Calculated properties

DFT (r2SCAN) predicts that Sc8Ag2Sn in C2/m has a convex hull distance ΔE_hull of 53 meV/atom, a cohesive energy (E_coh) of 3.99 eV/atom, a Fermi-level density of states of 0.62 per eV per atom, a bare Sommerfeld coefficient of 16.1 mJ/(mol K²), a crystal density of 4.64 g cm⁻³ and a spin-orbit-corrected formation energy per atom of -0.240 eV/atom.

DFT (r2SCAN) gives MnFe5Al4 in Pmm2 a convex hull distance ΔE_hull of 81 meV/atom, a cohesive energy (E_coh) of 4.26 eV/atom, a Fermi-level density of states of 0.47 per eV per atom, a bare Sommerfeld coefficient of 11.2 mJ/(mol K²) and a crystal density of 5.73 g cm⁻³.

DFT (r2SCAN) predicts that MnCo6P4 in P-6m2 has a convex hull distance ΔE_hull of 8 meV/atom, a cohesive energy (E_coh) of 4.61 eV/atom, a Fermi-level density of states of 0.49 per eV per atom, a bare Sommerfeld coefficient of 12.6 mJ/(mol K²) and a crystal density of 7.30 g cm⁻³.

DFT (r2SCAN) predicts that Hf2PdZn16 in R3m has a convex hull distance ΔE_hull of 23 meV/atom, a cohesive energy (E_coh) of 2.31 eV/atom, a Fermi-level density of states of 0.27 per eV per atom, a bare Sommerfeld coefficient of 12.2 mJ/(mol K²), a crystal density of 9.05 g cm⁻³ and a spin-orbit-corrected formation energy per atom of -0.187 eV/atom.

DFT (r2SCAN) predicts that Zr3Ti2Pt3 in P63/mcm has a convex hull distance ΔE_hull of 0.0 meV/atom, a cohesive energy (E_coh) of 6.40 eV/atom, a Fermi-level density of states of 0.70 per eV per atom, a bare Sommerfeld coefficient of 13.12 mJ/(mol K²), a crystal density of 10.76 g cm⁻³ and a spin-orbit-corrected formation energy per atom of -0.977 eV/atom.

DFT (r2SCAN) predicts that CaPdAsO6 in P312 has a convex hull distance ΔE_hull of 93 meV/atom, a cohesive energy (E_coh) of 4.35 eV/atom, a Fermi-level density of states of 0.50 per eV per atom, a bare Sommerfeld coefficient of 10.62 mJ/(mol K²) and a crystal density of 4.83 g cm⁻³.

DFT (r2SCAN) gives La2CeAu2Zn2Si4 in Immm a convex hull distance ΔE_hull of 1 meV/atom, a cohesive energy (E_coh) of 4.42 eV/atom, a Fermi-level density of states of 0.40 per eV per atom, a bare Sommerfeld coefficient of 10.4 mJ/(mol K²), a crystal density of 7.62 g cm⁻³ and a spin-orbit-corrected formation energy per atom of -0.779 eV/atom.

DFT (r2SCAN) gives La3Ir3Si2 in Pnma a convex hull distance ΔE_hull of 16 meV/atom, a cohesive energy (E_coh) of 6.32 eV/atom, a Fermi-level density of states of 0.64 per eV per atom, a bare Sommerfeld coefficient of 12.00 mJ/(mol K²), a crystal density of 10.05 g cm⁻³ and a spin-orbit-corrected formation energy per atom of -0.996 eV/atom.

DFT (r2SCAN) predicts that Ca3Mg2Pt3 in P6_3/mcm has a convex hull distance ΔE_hull of 86 meV/atom, a cohesive energy (E_coh) of 4.16 eV/atom, a Fermi-level density of states of 0.31 per eV per atom, a bare Sommerfeld coefficient of 5.84 mJ/(mol K²), a crystal density of 7.20 g cm⁻³ and a spin-orbit-corrected formation energy per atom of -0.780 eV/atom.

DFT (r2SCAN) gives Ba3Zn2Ge3 in Cmcm a convex hull distance ΔE_hull of 83 meV/atom, a cohesive energy (E_coh) of 3.13 eV/atom, a Fermi-level density of states of 0.02 per eV per atom, a bare Sommerfeld coefficient of 0.40 mJ/(mol K²) and a crystal density of 5.79 g cm⁻³.

DFT (r2SCAN) predicts that Li3Au3Zn2 in Immm has a convex hull distance ΔE_hull of 2 meV/atom, a cohesive energy (E_coh) of 2.70 eV/atom, a Fermi-level density of states of 0.22 per eV per atom, a bare Sommerfeld coefficient of 4.24 mJ/(mol K²), a crystal density of 10.4 g cm⁻³ and a spin-orbit-corrected formation energy per atom of -0.466 eV/atom.

DFT (r2SCAN) gives Mg4IrPtGe2 in P-6m2 a convex hull distance ΔE_hull of 0.0 meV/atom, a cohesive energy (E_coh) of 4.01 eV/atom, a Fermi-level density of states of 0.16 per eV per atom, a bare Sommerfeld coefficient of 3.04 mJ/(mol K²), a crystal density of 7.51 g cm⁻³ and a spin-orbit-corrected formation energy per atom of -0.577 eV/atom.

DFT (r2SCAN) gives VCuGa in I4mm a convex hull distance ΔE_hull of 72 meV/atom, a cohesive energy (E_coh) of 3.94 eV/atom, a Fermi-level density of states of 0.41 per eV per atom, a bare Sommerfeld coefficient of 2.88 mJ/(mol K²) and a crystal density of 7.67 g cm⁻³.

DFT (r2SCAN) gives NdCu4Au in F-43m (remark: 4f levels left out) a convex hull distance ΔE_hull of 3 meV/atom, a Fermi-level density of states of 0.40 per eV per atom, a bare Sommerfeld coefficient of 5.64 mJ/(mol K²), a crystal density of 10.74 g cm⁻³ and a spin-orbit-corrected formation energy per atom of -0.299 eV/atom.

DFT (r2SCAN) predicts that ordered CaGa1.5Al2.5 in Ibam has a convex hull distance ΔE_hull of 21 meV/atom, a cohesive energy (E_coh) of 3.41 eV/atom, a Fermi-level density of states of 0.22 per eV per atom, a bare Sommerfeld coefficient of 2.60 mJ/(mol K²) and a crystal density of 3.48 g cm⁻³.

DFT (r2SCAN) gives Fe3Ga in Pm-3n a convex hull distance ΔE_hull of 72 meV/atom, a cohesive energy (E_coh) of 4.26 eV/atom, a Fermi-level density of states of 0.54 per eV per atom, a bare Sommerfeld coefficient of 5.12 mJ/(mol K²) and a crystal density of 7.99 g cm⁻³.

DFT (r2SCAN) predicts that MgPd3Au2 in P-62m has a convex hull distance ΔE_hull of 53 meV/atom, a cohesive energy (E_coh) of 3.84 eV/atom, a Fermi-level density of states of 0.36 per eV per atom, a bare Sommerfeld coefficient of 5.10 mJ/(mol K²), a crystal density of 12.76 g cm⁻³ and a spin-orbit-corrected formation energy per atom of -0.365 eV/atom.

DFT (r2SCAN) gives ordered ScMg0.5Zn0.5Pd2 in R-3m a convex hull distance ΔE_hull of 11 meV/atom, a cohesive energy (E_coh) of 4.26 eV/atom, a Fermi-level density of states of 0.57 per eV per atom, a bare Sommerfeld coefficient of 5.36 mJ/(mol K²) and a crystal density of 7.71 g cm⁻³.

DFT (r2SCAN) gives LaYPt4 in F-43m a convex hull distance ΔE_hull of 41 meV/atom, a cohesive energy (E_coh) of 6.28 eV/atom, a Fermi-level density of states of 0.25 per eV per atom, a bare Sommerfeld coefficient of 3.48 mJ/(mol K²), a crystal density of 14.45 g cm⁻³ and a spin-orbit-corrected formation energy per atom of -1.131 eV/atom.

DFT (r2SCAN) predicts that Y6Rh2Au in Immm has a convex hull distance ΔE_hull of 48 meV/atom, a cohesive energy (E_coh) of 4.97 eV/atom, a Fermi-level density of states of 0.94 per eV per atom, a bare Sommerfeld coefficient of 20.07 mJ/(mol K²), a crystal density of 6.84 g cm⁻³ and a spin-orbit-corrected formation energy per atom of -0.640 eV/atom.

DFT (r2SCAN) gives LaScCu2Si2 in P-3m1 a convex hull distance ΔE_hull of 0.0 meV/atom, a cohesive energy (E_coh) of 4.87 eV/atom, a Fermi-level density of states of 0.34 per eV per atom, a bare Sommerfeld coefficient of 4.80 mJ/(mol K²) and a crystal density of 5.53 g cm⁻³.

DFT (r2SCAN) gives Ti4AuZnC2 in P-6m2 a convex hull distance ΔE_hull of 56 meV/atom, a cohesive energy (E_coh) of 5.53 eV/atom, a Fermi-level density of states of 0.68 per eV per atom, a bare Sommerfeld coefficient of 12.72 mJ/(mol K²), a crystal density of 7.21 g cm⁻³ and a spin-orbit-corrected formation energy per atom of -0.683 eV/atom.

r²SCAN+rVV10 gives Pt2RhS6 in C2/m a convex hull distance ΔE_hull of 82 meV/atom, a cohesive energy (E_coh) of 4.47 eV/atom, a Fermi-level density of states of 0.36 per eV per atom, a bare Sommerfeld coefficient of 7.56 mJ/(mol K²), a crystal density of 6.68 g cm⁻³ and a spin-orbit-corrected formation energy per atom of -0.414 eV/atom.

DFT (r2SCAN) predicts that ZrCo4Pt in F-43m has a convex hull distance ΔE_hull of 80 meV/atom, a cohesive energy (E_coh) of 5.37 eV/atom, a Fermi-level density of states of 1.17 per eV per atom, a bare Sommerfeld coefficient of 16.62 mJ/(mol K²), a crystal density of 11.04 g cm⁻³ and a spin-orbit-corrected formation energy per atom of -0.319 eV/atom.